Simulation summary

| formula | space group | method | result |
|---|---|---|---|
| Rh3ScB | Pm-3m | SCAN | cell volume (5 atoms) 67.61 Å³; volume per atom 13.52 Å³ |
| CuRhMg5 | P4/mmm | hybrid DFT (HSE06) | cell volume (7 atoms) 134.1 Å³ |
| Al2Ni | P-3m1 | DFT (PBEsol) | cell volume 40.57 Å³; number of atoms in the cell 3; volume per atom 13.52 Å³ |
| AlB3P4 | Imm2 | PBE+D3(BJ) | cell volume 271.5 Å³; number of atoms in the cell 16; volume per atom 16.97 Å³ |
| InScLa2N | P4/mmm | hybrid DFT (HSE06) | cell volume 121.0 Å³; number of atoms in the cell 5 |
| Mo3ReS4Se4 | P-6m2 | PBE+D3(BJ) | cell volume (12 atoms) 221.8 Å³; volume per atom 18.48 Å³ |
| Al2LaGe2 | P-3m1 | DFT (r2SCAN) | cell volume 112.4 Å³; number of atoms in the cell 5; volume per atom 22.49 Å³ |
| BiCrTb6Te | P-6 | DFT (r2SCAN) | cell volume 259.0 Å³; number of formula units Z 1 |
| NbTe3 | Cmcm | r2SCAN+rVV10 | cell volume (16 atoms) 429.0 Å³ |
| RhRu4Ti5 | P4/mmm | r2SCAN+rVV10 | cell volume (10 atoms) 143.5 Å³; volume per atom 14.35 Å³ |
| Ti2GaSn | I-4m2 | hybrid DFT (HSE06) | cell volume (Z = 2) 138.9 Å³; volume per atom 17.37 Å³ |
| V4Ta3Hf | Cmmm | DFT (r2SCAN) | cell volume (16 atoms) 259.6 Å³ |
| orthorhombic KCNS | - | SevenNet-0 (machine-learned potential) | cell volume (16 atoms) 355.9 Å³; volume per atom 22.25 Å³ |
| Ga3N2P | C2 | DFT (r2SCAN) | cell volume 334.5 Å³; number of formula units Z 4 |
| GdRbTeS | R3m | r2SCAN+rVV10 | cell volume (hexagonal axes, 12 atoms) 385.4 Å³ |
| AuNi6Al | P4/mmm | DFT (PBEsol) | cell volume 91.79 Å³; number of atoms in the cell 8; volume per atom 11.47 Å³ |
| Ru2SrBa3O9 | P-3m1 | DFT (PBEsol) | cell volume (15 atoms) 212.4 Å³ |
| PbMgLi2S4 | I-4 | hybrid DFT (HSE06) | cell volume 364.6 Å³; number of formula units Z 2; volume per atom 22.79 Å³ |
| Au8VNb | Cmmm | r2SCAN+D3(BJ) | cell volume 338.6 Å³; number of formula units Z 2 |
| BiLiP4O12 | C2/c | hybrid DFT (HSE06) | cell volume 924.5 Å³; number of formula units Z 4 |
| K4LiPa3S8 | R-3m | r2SCAN+rVV10 | cell volume (hexagonal axes, 48 atoms) 1236 Å³ |
| Mg3Cd3Se5Te | P3m1 | CAM-B3LYP | cell volume (12 atoms) 344.4 Å³ |
| InZnEu | Imm2 | DFT (PBEsol) | cell volume 285.7 Å³; number of atoms in the cell 12 |
| PdCo4Fe | Cm | DFT (PBEsol) | cell volume (Z = 2) 135.8 Å³; volume per atom 11.32 Å³ |
| Bi2O2BrCl3 | P21/m | r2SCAN+rVV10 | cell volume 348.3 Å³; number of formula units Z 2 |
| Mn6AuP7O24 | P21/m | r2SCAN+U | cell volume 901.4 Å³; number of atoms in the cell 76 |
| Pd4GeSi | Pmmn | MACE-MPA-0 (machine-learned potential) | cell volume 179.1 Å³; number of atoms in the cell 12 |
| Al3Cu5Ag4 | P3m1 | MACE-MPA-0 (machine-learned potential) | cell volume 176.3 Å³; number of formula units Z 1 |
| AlIrOsZr | F-43m | DFT (r2SCAN) | cell volume (Z = 4) 250.3 Å³ |
| NaB2PO6 | P43 | DFT (r2SCAN) | cell volume (40 atoms) 395.2 Å³ |
| Pt9Rh2Ru | P4/mmm | DFT (r2SCAN) | cell volume 179.4 Å³; number of formula units Z 1 |
| AgPd | Fddd | DFT (PBEsol) | cell volume 248.2 Å³; number of atoms in the cell 16 |